Calculated properties

- MgCuGa (space group P-62m, hexagonal), with the lattice vectors of MgCuAl: GGA-PBEsol density of states within about 0.2 eV of the Fermi energy 0.337 states/eV per atom
- WRuSiGe3 (space group Cm): LAK (remark: doubtful: it includes the strain energy of another functional's geometry) formation energy per atom 0.13 eV atom⁻¹
- Li2SrGeTe4 (space group I-42m, tetragonal), gap: HSE06, wavelength: 589, thickness: 500: r2SCAN with independent particles and HSE06's gap polarization-dependent absorption edge shift 0.01 eV, optical absorption coefficient α at 589 nm 1.14 per μm, photovoltaic efficiency limit for an absorber thickness of 500 nm 8.8 %, ion-clamped dielectric constant within the independent-particle approximation (IPA) 6.87
- CrSbTe3 (space group Pnma, orthorhombic): r2SCAN+rVV10 Pugh ratio (K/G) 1.74, longitudinal wave speed cL 3.05 km s⁻¹, transverse wave speed cT 1.74 km s⁻¹, average sound speed v_avg 1.93 km s⁻¹, Debye temperature TD 187 K, minimum phonon thermal conductivity 0.38 W/(m·K)
- C15H17CuN5O (space group P21, monoclinic): r2SCAN+rVV10 ΔE to next VB (same spin) 0.00 eV, energy offset to the valence-band maximum of the other spin channel 0.47 eV
- ZnNi2O4 (space group I41/a, tetragonal), for T = 300 K: r2SCAN+U median phonon MFP for thermal transport 100 nm, median vg (heat carriers) 3.6 km s⁻¹, median lifetime of heat-carrying phonons 24 ps
- Ag3RhF7 (space group Cm): r²SCAN density 6.06 g cm⁻³
- Cs3K2AuAs2 (space group R-3m, rhombohedral): r2SCAN+rVV10 me* 0.29 mₑ
- La2CuAu3Al4 (space group P-4m2, tetragonal): r²SCAN C11 168 GPa, C12 52.0 GPa, C13 82.5 GPa, C33 141 GPa, C44 38.5 GPa, C66 31.4 GPa
- Ba2Ta8Nb7O32 (space group R3, rhombohedral): r²SCAN highest magnetic moment on any atom 0.11 Bohr magnetons, μ_0M_s 0.02 T, Fermi-level spin polarization magnitude 2 %
- Li2TaNbIr2Al2 (space group P-4m2, tetragonal): r²SCAN cell volume per atom 14.4 Å^3/atom
- Si8C6SnGe (space group Pm, monoclinic): LDA calculated Eg 0.00 eV
- Ba2Au3Zn5 (space group Ibam, orthorhombic): r²SCAN plasma frequency 3.76 eV, vF,rms 5.02 ×10⁵ m/s, figure of merit ρ0λ 20.2 ×10⁻¹⁶ Ω m², minimum plasma frequency 3.24 eV, max. plasma freq. 4.22 eV, ρ × λ (best axis) 16.0 ×10⁻¹⁶ Ω m²
- Cs3PbCd2Br9 (space group P-3m1): HSE calculated Eg 2.20 eV
- amorphous Hf54Si24La11Ti11 oxide: r2SCAN+rVV10 (remark: a learned potential made the glass; this method failed its lab check; its conductivities tend to be low) Allen-Feldman thermal conductivity at 600 K 0.792 W/(m·K)
- C21H14BrClN2 (space group P-1), Cl vacancy: r2SCAN+rVV10 with HSE06 band edges (remark: further charges may be stable) number of singly occupied orbitals in the 0 charge state 1, number of singly occupied orbitals in the -1 charge state 0.00
- CsFeCr2O8 (space group P-3, trigonal): r2SCAN+U ⟨q_Bader⟩(Cs) 0.93 e, ⟨q_Bader⟩(Fe) 2.05 e, ⟨q_Bader⟩(Cr) 2.22 e, ⟨q_Bader⟩(O) -0.93 e
- Cu2InAlS2Se2 (space group P1, triclinic), under 6 GPa pressure: HSE calculated lowest direct bandgap 2.079 eV, hole eff. mass (directional harmonic avg.) 0.471 mₑ
- CeU3O8 (space group Cmmm, orthorhombic): r2SCAN+U formation energy per atom -3.73 eV atom⁻¹
- Ag2AlBO4 (space group I-4): HSE calculated Eg^dir 2.87 eV
- Ni3CrO4(SO4)2 (space group P-1, triclinic): r2SCAN+rVV10 highest magnetic moment on any atom 1.67 Bohr magnetons, μ_0M_s 0.00 T, ferromagnetic stabilization energy relative to the lowest competing magnetic order -17 meV per magnetic atom
- Ga3AlSb4 (space group P-43m, cubic): r²SCAN (remark: doubtful: the differences between the cells may be largely numerical noise or rounding) lowest zone-center optical phonon frequency (negative if imaginary) 41.10 cm-1
- Sr4GaBi (space group C2/c, monoclinic): r²SCAN density 4.32 g cm⁻³
- CmPS3 (space group P21/c): r2SCAN+rVV10 cell volume per atom 20.9 Å^3/atom